Simulation summary

| formula | symmetry | functional | remark | net moment per formula unit [μB] |
|---|---|---|---|---|
| LaMo6Se4S4 | P1, triclinic | DFT (r2SCAN) | - | 0.00 |
| ErZrIr6 | P4/mmm, tetragonal | DFT (r2SCAN) | 4f moments left out | 0.00 |
| Ce4TeSe3Cl4 | I4mm | GAM | another spin order may be lower | 4.00 |
| CuC4N3 | R-3c | DFT (r2SCAN) | - | 0.00 |
| SrV2O6 | C2/m, monoclinic | DFT (PBEsol) | - | 0.00 |
| YHf44B90 | Cmmm, orthorhombic | DFT (r2SCAN) | - | 0.00 |
| ScSe2S | P2_1/m, monoclinic | r2SCAN+rVV10 | - | 0.00 |
| SrZnCl4 | I4_1/a, tetragonal | DFT (r2SCAN) | - | 0.00 |
| Li2SeCl6 | P-31m, trigonal | r2SCAN+rVV10 | - | 0.00 |
| BaSc4Zn5 | P4/mmm | DFT (r2SCAN) | - | 0.00 |
| Na3FeO4 | P2/c, monoclinic | DFT (r2SCAN) | - | 0.00 |
| Rb2NpO2Cl4 | C2/m | r2SCAN+U | - | 1.00 |
| MnPt8 | I4/mmm, tetragonal | DFT (r2SCAN) | - | 5.56 |
| Ta2BeB | P2_1/m, monoclinic | DFT (r2SCAN) | - | 0.00 |
| Ca6VS8 | Fm-3m, cubic | hybrid DFT (HSE06) | another spin order may be lower | 1.00 |
| KLaF4 | Pnma | DFT (r2SCAN) | - | 0.00 |